lead monoxide (space group P6₃mc); r²SCAN+rVV10; layer electron affinity: 2.12 eV; layer thickness between outermost nuclei: 2.86 Å; layer strain when freed: -0.2 %; layer spacing in the crystal: 6.10 Å; shortest contact between layers: 3.85 Å
Np1 O5 Se1 (space group P2₁/m); r²SCAN+rVV10; layer electron affinity: 5.71 eV; layer thickness between outermost nuclei: 3.22 Å; layer spacing in the crystal: 5.26 Å; shortest contact between layers: 2.87 Å
Cu1 I1 Te2 (space group P2₁/c); r²SCAN+rVV10; layer electron affinity: 4.20 eV; layer thickness between outermost nuclei: 3.39 Å; layer spacing in the crystal: 5.78 Å; shortest contact between layers: 3.55 Å
Zn(NO₃)₂·2H₂O (space group P2₁/c); r²SCAN+rVV10; layer electron affinity: 3.69 eV; layer thickness between outermost nuclei: 4.92 Å; layer spacing in the crystal: 5.58 Å; shortest contact between layers: 1.85 Å
Ni(H₂PO₄)₂·2H₂O (space group P2₁/c); r²SCAN+U+rVV10; layer electron affinity: 1.73 eV; layer thickness between outermost nuclei: 4.81 Å; layer spacing in the crystal: 4.30 Å; shortest contact between layers: 1.65 Å
Sb2 Se1 Te2 (space group R3̄m); r²SCAN+rVV10; layer electron affinity: 4.24 eV; layer thickness between outermost nuclei: 7.06 Å; layer strain when freed: -0.3 %; layer spacing in the crystal: 10.17 Å; shortest contact between layers: 3.96 Å
B1 Ni1 Se3 (space group C2/m); r²SCAN+rVV10; layer electron affinity: 5.17 eV; layer thickness between outermost nuclei: 2.87 Å; layer spacing in the crystal: 6.18 Å; shortest contact between layers: 3.83 Å
boron monoselenide (space group P3̄m1); r²SCAN+rVV10; layer electron affinity: 2.67 eV; layer thickness between outermost nuclei: 3.52 Å; layer strain when freed: 0.0 %; layer spacing in the crystal: 7.17 Å; shortest contact between layers: 4.11 Å
PaTiCl6 (space group C2/m); r²SCAN+U+rVV10; layer electron affinity: 4.17 eV; layer net moment: 3 μB per formula unit; layer thickness between outermost nuclei: 3.59 Å; layer spacing in the crystal: 5.50 Å; shortest contact between layers: 3.69 Å